{"formula": "lambda-LaBO3", "experimental value": "LaBO3 (high-temperature monoclinic, P21/m): density = 5.06 g/cm³ (directly measured density)", "xc": "r2SCAN", "calculated density [g/cm^3]": 5.30, "crystal binding energy relative to isolated atoms [eV/atom]": 7.07}
{"formula": "(111) PdTlPb surface", "sg": "F-43m", "xc": "r2SCAN+rVV10", "surface energy [J/m^2]": 0.7}
{"formula": "ScRh4Ir", "sg": "C2/m", "case": "wavelength: 633, thickness: 10", "xc": "PBEsol", "lowest of the three principal plasma energies [eV]": 4.34, "plasma frequency anisotropy ω_p,mid/ω_p,max along the principal axes": 0.98, "reflectance at 633 nm [%]": 76, "plasmonic figure of merit −ε′/ε″ at 633 nm": 0.81, "lightness L*": 89, "CIELAB a*": -2}
{"formula": "KTi2Cl6", "sg": "P-31m", "xc": "rev-vdW-DF2", "calculated density [g/cm^3]": 2.44, "energy above the convex hull of competing phases [meV atom⁻¹]": 40}
{"formula": "Ti2SnC MAX phase", "sg": "P63/mmc", "xc": "r2SCAN", "electrical resistivity of a square nanowire 8 nm wide at 300 K (r2SCAN) [μΩ cm]": 20.7}
{"formula": "ordered Ga0.5Al0.5P", "sg": "P-4m2", "xc": "PBEsol", "direction-averaged hole mass m_h (harmonic mean) [m_e]": 0.287, "Voigt–Reuss–Hill shear modulus [GPa]": 49.17, "modulus of elasticity (Hill average) [GPa]": 123.8, "C11 [GPa]": 160.7, "C12 [GPa]": 33.46}
{"formula": "Na3CoF6", "sg": "R-3", "xc": "r2SCAN+U", "formation enthalpy [eV/atom]": -2.7}
{"formula": "InS", "sg": "P63/mmc", "case": "sheet, 4 layers", "xc": "PET-OMAD-S+D3(BJ) (machine-learned potential)", "cleavage energy [J/m^2]": 0.5}
{"formula": "CaGa2N2", "sg": "R-3m", "xc": "an optimally tuned hybrid with spin-orbit coupling", "calculated bandgap energy [eV]": 2.3}
{"formula": "cubic FeF3", "sg": "Pm-3m", "xc": "spin-polarised G0W0 from HSE06 (with PBE+U's spin-orbit coupling added)", "conduction-band-edge exchange splitting ΔE_ex (G₀W₀/HSE06 + SOC) [eV]": 0.00, "QP band gap E_g (G0W0/HSE06, with SOC) [eV]": 8.31, "onset of unoccupied d states measured from E_C (G0W0+SOC, HSE06 starting point) [eV]": 0.00}
{"formula": "Sr2GaNbO6", "sg": "R-3", "xc": "r2SCAN", "calculated density [g/cm^3]": 5.87, "energy above the convex hull of competing phases [meV atom⁻¹]": -28, "crystal binding energy relative to isolated atoms [eV/atom]": 5.97}
{"formula": "CsAl2Ge3SiTe2", "sg": "Amm2", "xc": "r2SCAN", "atomic volume [Å³ per atom]": 29}